DFT results

compound & symmetry & theory & remark & magnetic moment [μB per formula unit] \\
\hline
AgGaMn₆N₂ & Fm3̄m & LDA & doubtful; another spin order may be lower & 3.87 \\